Crystal	Symmetry	System	Functional	Remark	Result
Y3Rh4Ge4	Immm	-	r²SCAN	-	average volume per atom 17.9 Å³/atom
NaBr(100)/PtGeSe(010) stack	-	-	r2SCAN+rVV10 with HSE06 band edges	-	band offset VBM(NaBr) − VBM(PtGeSe) -1.80 eV; band offset CBM(NaBr) − CBM(PtGeSe) 2.64 eV
TiCoSn	P-62m, no. 189	on the lattice of ZrCoSn	r²SCAN	-	average DOS within approximately ±0.2 eV of the Fermi level 0.487 states/eV per atom
Ru2O5	C2/m, no. 12	-	r2SCAN and PBEsol+U	-	low-frequency dielectric constant 25.9
W2VSnSe8	P3m1	-	r2SCAN+rVV10	-	average volume per atom 22.3 Å³/atom
Ca6AsP2N	P2_1/c, no. 14	-	r²SCAN	-	average Bader volume of Ca 15.3 Å^3; average Bader volume of As 42.0 Å^3; average Bader volume of P 44.8 Å^3; average Bader volume of N 23.4 Å^3
V2GaC(0001)/ZnSiN2(120) interface	-	-	r2SCAN+rVV10 with HSE06 band edges	this method failed a lab check: a barrier's change between two metals on one substrate	Schottky barrier Φ_n 1.98 eV; Schottky barrier Φ_p 2.90 eV
CuNCO	Cm, no. 8	+1.2% uniaxial strain along [010]	TASK	doubtful	conduction-band effective mass 2.01 m₀
SrPbP	P4/nmm	at 3 GPa	r²SCAN	-	frequency of the lowest Γ-point optical mode (negative values denote imaginary frequencies) 40.59 cm-1
film of Pt on Cd2SeTe(001)	-	-	r2SCAN with HSE06 band edges	this method failed a lab check: a barrier's change between two contacts on one III–V crystal; this method failed a lab check: a barrier's change between two nitrides or other such compounds on Si or Ge	Schottky barrier Φ_n 0.16 eV; Schottky barrier Φ_p 0.94 eV
RbNa2ScBr6	R3	-	r2SCAN+rVV10	-	distance to the convex hull 47 meV/atom; atomization energy per atom 3.49 eV per atom; ρ_calc 3.45 g/cc
Mo3Zn3N	Fd-3m	(311) surface	r²SCAN	-	surface energy γ 2.30 J m⁻²